Compound	Space group	Method	Unit cell volume [Å³]	Number of formula units Z
TaCo3B2 (tantalum cobalt boride)	P6/mmm, #191	r²SCAN	57.90	1